Simulation summary

## Co4Ga3Ge (space group P4/mmm), +1% uniaxial strain along [110]
r²SCAN results
electronic density of states near the Fermi level (within about 0.2 eV): 0.390 states/eV per atom
near-EF spin polarization: 26.63 %
highest spin moment of any atom: 0.780 Bohr magnetons
strain energy per atom: 0.751 meV atom⁻¹
σ_uniaxial (tensile > 0): 2.018 GPa